Simulation summary

With r2SCAN+rVV10, we obtain for rhombohedral TiCa3Sr3S8 [R-3m, rhombohedral] a 3d orbital population per Ti atom (occupied states) of 2.5, a 3p orbital population per S atom (occupied states) of 5.3 and a band center ε_3p − E_VBM of occupied S states of -1.54 eV.
With r²SCAN, we obtain for tetragonal In4Zr5Hf [P4/mmm, tetragonal] a 5p orbital population per In atom (occupied states) of 2.3 and an E_F-referenced center of mass of the occupied In 5p partial DOS of -2.75 eV.
Calculations on orthorhombic PtCo2 [Pnma, orthorhombic] with r²SCAN yield a 3d orbital population per Co atom (occupied states) of 7.7, an E_F-referenced center of mass of the occupied Co 3d partial DOS of -2.81 eV, a 5d orbital population per Pt atom (occupied states) of 9.1 and an E_F-referenced center of mass of the occupied Pt 5d partial DOS of -3.97 eV.
Calculations on orthorhombic NiLu [Pnma, orthorhombic] with r²SCAN yield a 5d orbital population per Lu atom (occupied states) of 2.2, an E_F-referenced center of mass of the occupied Lu 5d partial DOS of -2.29 eV, a 4f orbital population per Lu atom (occupied states) of 14, an E_F-referenced center of mass of the occupied Lu 4f partial DOS of -4.70 eV, a 3d orbital population per Ni atom (occupied states) of 8.9 and an E_F-referenced center of mass of the occupied Ni 3d partial DOS of -1.95 eV.
With r2SCAN+rVV10, we obtain for trigonal K3AtBr2 [P-3m1, trigonal] a 3p orbital population per K atom (occupied states) of 6.0, a band center ε_3p − E_VBM of occupied K states of -12.78 eV, a 6p orbital population per At atom (occupied states) of 5.7, a band center ε_6p − E_VBM of occupied At states of -0.73 eV, a 4p orbital population per Br atom (occupied states) of 5.8 and a band center ε_4p − E_VBM of occupied Br states of -1.82 eV.
With r²SCAN, we obtain for Ag2Zn3Al3 [C2/m] a 4d orbital population per Ag atom (occupied states) of 9.8, an E_F-referenced center of mass of the occupied Ag 4d partial DOS of -6.05 eV, a 3d orbital population per Zn atom (occupied states) of 10, an E_F-referenced center of mass of the occupied Zn 3d partial DOS of -8.11 eV, a 3p orbital population per Al atom (occupied states) of 2.8 and an E_F-referenced center of mass of the occupied Al 3p partial DOS of -4.24 eV.
With r2SCAN+rVV10, we obtain for monoclinic KYb(C2O4)2·4H2O [C2/c, monoclinic] a 1s orbital population per H atom (occupied states) of 0.4, a band center ε_1s − E_VBM of occupied H states of -6.23 eV, a 2p orbital population per C atom (occupied states) of 1.9, a band center ε_2p − E_VBM of occupied C states of -6.35 eV, a 2p orbital population per O atom (occupied states) of 4.8 and a band center ε_2p − E_VBM of occupied O states of -3.16 eV.
Calculations on SrPt2Al [R-3m] with r²SCAN yield a 5d orbital population per Pt atom (occupied states) of 9.2, an E_F-referenced center of mass of the occupied Pt 5d partial DOS of -3.57 eV, a 3p orbital population per Al atom (occupied states) of 2.3 and an E_F-referenced center of mass of the occupied Al 3p partial DOS of -3.70 eV.
With r²SCAN, we obtain for orthorhombic Zn2Cu2BaAs3 [Cmcm, orthorhombic] a 5p orbital population per Ba atom (occupied states) of 6.0, an E_F-referenced center of mass of the occupied Ba 5p partial DOS of -13.57 eV, a 3d orbital population per Cu atom (occupied states) of 9.8, an E_F-referenced center of mass of the occupied Cu 3d partial DOS of -2.79 eV, a 3d orbital population per Zn atom (occupied states) of 10 and an E_F-referenced center of mass of the occupied Zn 3d partial DOS of -7.41 eV.
With r²SCAN, we obtain for orthorhombic Ti3LiN4 [Cmmm, orthorhombic] a 3d orbital population per Ti atom (occupied states) of 2.3, an E_F-referenced center of mass of the occupied Ti 3d partial DOS of -4.22 eV, a 2p orbital population per N atom (occupied states) of 4.2 and an E_F-referenced center of mass of the occupied N 2p partial DOS of -4.27 eV.
Calculations on Rb2TaPd3S6 [Fmmm] with r²SCAN yield a 4p orbital population per Rb atom (occupied states) of 6.0, an E_F-referenced center of mass of the occupied Rb 4p partial DOS of -12.32 eV, a 4d orbital population per Pd atom (occupied states) of 8.9, an E_F-referenced center of mass of the occupied Pd 4d partial DOS of -3.93 eV, a 5d orbital population per Ta atom (occupied states) of 3.7 and a 3p orbital population per S atom (occupied states) of 4.6.
Calculations on monoclinic RuNi2Li3O6 [C2/m, monoclinic] with r2SCAN+U yield a 3d orbital population per Ni atom (occupied states) of 8.2, a band center ε_3d − E_VBM of occupied Ni states of -2.76 eV, a 4d orbital population per Ru atom (occupied states) of 5.6, a band center ε_4d − E_VBM of occupied Ru states of -4.29 eV, a 2p orbital population per O atom (occupied states) of 5.1 and a band center ε_2p − E_VBM of occupied O states of -3.18 eV.
Calculations on cubic BiAuPtPd [F-43m, cubic] with r²SCAN yield a 6s orbital population per Bi atom (occupied states) of 1.8, an E_F-referenced center of mass of the occupied Bi 6s partial DOS of -11.14 eV, a 6p orbital population per Bi atom (occupied states) of 3.1 and an E_F-referenced center of mass of the occupied Bi 6p partial DOS of -4.43 eV.
With r²SCAN, we obtain for TbNbO4 [C2/c] a 5d orbital population per Tb atom (occupied states) of 1.1, a band center ε_5d − E_VBM of occupied Tb states of -2.88 eV, a 4d orbital population per Nb atom (occupied states) of 2.6, a band center ε_4d − E_VBM of occupied Nb states of -3.40 eV, a 2p orbital population per O atom (occupied states) of 4.8 and a band center ε_2p − E_VBM of occupied O states of -2.10 eV.
Calculations on rhombohedral RuCa3O6 [R-3, rhombohedral] with r²SCAN yield a 4d orbital population per Ru atom (occupied states) of 5.4, an E_F-referenced center of mass of the occupied Ru 4d partial DOS of -4.83 eV, a 2p orbital population per O atom (occupied states) of 5.1 and an E_F-referenced center of mass of the occupied O 2p partial DOS of -2.44 eV.
Calculations on monoclinic Li4O18 [P21/c, monoclinic] with r²SCAN yield a 2p orbital population per O atom (occupied states) of 4.0 and a band center ε_2p − E_VBM of occupied O states of -5.79 eV.
Calculations on monoclinic InNiMg [P21/m, monoclinic] with r²SCAN yield a 3d orbital population per Ni atom (occupied states) of 9.0, an E_F-referenced center of mass of the occupied Ni 3d partial DOS of -1.63 eV, a 5s orbital population per In atom (occupied states) of 1.3, an E_F-referenced center of mass of the occupied In 5s partial DOS of -5.78 eV, a 5p orbital population per In atom (occupied states) of 2.6 and an E_F-referenced center of mass of the occupied In 5p partial DOS of -2.85 eV.
Calculations on hexagonal Y3Se [P-6m2, hexagonal] with r2SCAN+rVV10 yield a 4d orbital population per Y atom (occupied states) of 2.0, an E_F-referenced center of mass of the occupied Y 4d partial DOS of -1.42 eV, a 4p orbital population per Se atom (occupied states) of 4.6 and an E_F-referenced center of mass of the occupied Se 4p partial DOS of -4.26 eV.
With r²SCAN, we obtain for orthorhombic Al5GaRh6 [Cmmm, orthorhombic] a 3p orbital population per Al atom (occupied states) of 2.0 and an E_F-referenced center of mass of the occupied Al 3p partial DOS of -4.92 eV.
With r²SCAN, we obtain for orthorhombic ZnRh3Y3 [Cmcm, orthorhombic] a 4d orbital population per Y atom (occupied states) of 2.0, an E_F-referenced center of mass of the occupied Y 4d partial DOS of -2.30 eV, a 4d orbital population per Rh atom (occupied states) of 8.5, an E_F-referenced center of mass of the occupied Rh 4d partial DOS of -2.38 eV, a 3d orbital population per Zn atom (occupied states) of 9.9 and an E_F-referenced center of mass of the occupied Zn 3d partial DOS of -7.18 eV.
With r2SCAN+rVV10, we obtain for monoclinic PdHgK2Br6 [P21/c, monoclinic] a 4p orbital population per Br atom (occupied states) of 5.5 and a band center ε_4p − E_VBM of occupied Br states of -2.30 eV.
With r2SCAN+rVV10, we obtain for monoclinic Tl2NaSbCl6 [P21/c, monoclinic] a 6s orbital population per Tl atom (occupied states) of 2.0, a band center ε_6s − E_VBM of occupied Tl states of -3.20 eV, a 6p orbital population per Tl atom (occupied states) of 0.7, a 5s orbital population per Sb atom (occupied states) of 2.0, a band center ε_5s − E_VBM of occupied Sb states of -6.88 eV and a 5p orbital population per Sb atom (occupied states) of 1.9.
With r²SCAN, we obtain for Ag2GaAl4 [R-3m] a 3p orbital population per Al atom (occupied states) of 2.2 and an E_F-referenced center of mass of the occupied Al 3p partial DOS of -4.40 eV.
With r²SCAN, we obtain for orthorhombic PtTaTi2 [Ama2, orthorhombic] a 3d orbital population per Ti atom (occupied states) of 2.9, an E_F-referenced center of mass of the occupied Ti 3d partial DOS of -1.45 eV, a 5d orbital population per Ta atom (occupied states) of 4.1, an E_F-referenced center of mass of the occupied Ta 5d partial DOS of -2.05 eV, a 5d orbital population per Pt atom (occupied states) of 8.8 and an E_F-referenced center of mass of the occupied Pt 5d partial DOS of -4.30 eV.
Calculations on monoclinic AlLiSi2O6 [C2/c, monoclinic] with r²SCAN yield a 3p orbital population per Al atom (occupied states) of 0.7, a band center ε_3p − E_VBM of occupied Al states of -4.18 eV, a 3p orbital population per Si atom (occupied states) of 0.9, a band center ε_3p − E_VBM of occupied Si states of -4.60 eV, a 2p orbital population per O atom (occupied states) of 5.2 and a band center ε_2p − E_VBM of occupied O states of -2.76 eV.
Calculations on Li3Ba6I14 [P3] with r2SCAN+rVV10 yield a 5p orbital population per Ba atom (occupied states) of 6.0, an E_F-referenced center of mass of the occupied Ba 5p partial DOS of -16.24 eV, a 5p orbital population per I atom (occupied states) of 5.7 and an E_F-referenced center of mass of the occupied I 5p partial DOS of -5.42 eV.
With r²SCAN, we obtain for monoclinic Bi2Sc4PSe [P2/m, monoclinic] a 3d orbital population per Sc atom (occupied states) of 1.8, an E_F-referenced center of mass of the occupied Sc 3d partial DOS of -2.66 eV, a 6s orbital population per Bi atom (occupied states) of 1.7, an E_F-referenced center of mass of the occupied Bi 6s partial DOS of -11.18 eV, a 6p orbital population per Bi atom (occupied states) of 3.9 and an E_F-referenced center of mass of the occupied Bi 6p partial DOS of -2.61 eV.
With r2SCAN+rVV10, we obtain for rhombohedral BiLa2Te [R-3m, rhombohedral] a 5d orbital population per La atom (occupied states) of 2.1, a 4f orbital population per La atom (occupied states) of 0.2, an E_F-referenced center of mass of the occupied La 4f partial DOS of -1.92 eV, a 6s orbital population per Bi atom (occupied states) of 1.6, an E_F-referenced center of mass of the occupied Bi 6s partial DOS of -10.90 eV and a 6p orbital population per Bi atom (occupied states) of 3.7.
With r²SCAN, we obtain for orthorhombic AlGa5Ir6 [Immm, orthorhombic] a 3p orbital population per Al atom (occupied states) of 2.1 and an E_F-referenced center of mass of the occupied Al 3p partial DOS of -5.82 eV.
Calculations on orthorhombic Ir5LaP2 [Immm, orthorhombic] with r²SCAN yield a 3p orbital population per P atom (occupied states) of 3.4 and an E_F-referenced center of mass of the occupied P 3p partial DOS of -6.04 eV.
With r2SCAN+rVV10, we obtain for monoclinic MnAsTe4 [P2/m, monoclinic] a 5s orbital population per Te atom (occupied states) of 1.9, an E_F-referenced center of mass of the occupied Te 5s partial DOS of -11.05 eV, a 5p orbital population per Te atom (occupied states) of 4.2 and an E_F-referenced center of mass of the occupied Te 5p partial DOS of -2.67 eV.
With r²SCAN, we obtain for orthorhombic AlCuZr [Imma, orthorhombic] a 4d orbital population per Zr atom (occupied states) of 3.2, an E_F-referenced center of mass of the occupied Zr 4d partial DOS of -1.75 eV, a 3d orbital population per Cu atom (occupied states) of 9.7, an E_F-referenced center of mass of the occupied Cu 3d partial DOS of -3.40 eV, a 3p orbital population per Al atom (occupied states) of 2.5 and an E_F-referenced center of mass of the occupied Al 3p partial DOS of -3.12 eV.